First-principles data

Within DD-RSH-CAM, $\mathrm{N_{O}}$ in gittinsite (ZrCaSi$_{2}$O$_{7}$) (site multiplicity 2, Wyckoff letter b, coordinates 0, 0.23, 0.5) is found to have a (1+/0) charge transition level above the VBM of 2.77 eV, a (1+/0) charge transition level below the CBM of 5.92 eV, a (0/1−) charge transition level above the VBM of 4.05 eV and a (0/1−) charge transition level below the CBM of 4.64 eV.
Within DFT-r2SCAN, Sr13Ca2 in P-1 is found to have a cohesive energy of 1.82 eV/atom and a density of 2.47 g cm⁻³.
nickel digermanide in Cmce, #64 was studied in r²SCAN, harmonic, where its ω$_{max}$ (r2SCAN) equals 260 cm-1, its minimum r2SCAN phonon frequency at cell-doubling zone-boundary points (negative if imaginary) equals 55 cm-1, its upper-to-lower edge frequency ratio of the lowest phonon band gap (r2SCAN, 1 if no gap) equals 1.03, its 1D u$_{rms}$(Ge) at 0 K (r2SCAN) equals 0.0415 angstrom, its Ge phonon band center from r2SCAN equals 154 cm-1 and its Ge-sublattice mean force constant at the r2SCAN level equals 112 N/m.
Within r²SCAN+rVV10, Nb$_{2}$GaC(10$\bar{1}$0) deposited on BaGeF$_{6}$(11$\bar{2}$0) (remark: this method failed a lab check: work of separation) is found to have a work of separation (WoS) of 0.31 J m⁻².
Hf2O3 in P-4m2 was studied in phonons alone in r²SCAN, at 300 K, where its electron MFP at 300 K from r²SCAN equals 4.1 nm.
K$_{2}$RbBr$_{3}$ in P$\bar{3}$m1, #164 was studied in r²SCAN+rVV10, where its vibrational Helmholtz energy A$_{vib}$ at 50 K equals 15 meV per atom, its vibrational Helmholtz energy A$_{vib}$ at 100 K equals 6 meV per atom, its vibrational Helmholtz energy A$_{vib}$ at 200 K equals -27 meV per atom, its vibrational Helmholtz energy A$_{vib}$ at 298 K equals -72 meV per atom, its vibrational Helmholtz energy A$_{vib}$ at 600 K equals -254 meV per atom and its vibrational Helmholtz energy A$_{vib}$ at 1000 K equals -555 meV per atom.
Within DFT-r2SCAN, PtHoAs in P6$_{3}$/mmc, #194 is found to have an electronic density of states at the Fermi level N(E$_{F}$) of 0.21 per eV per atom.
Within DFT-r2SCAN, HgCd$_{3}$SeS$_{2}$Te in Cm, #8 (remark: doubtful) is found to have a hole effective mass (harmonic mean over directions) of 0.217 m_e.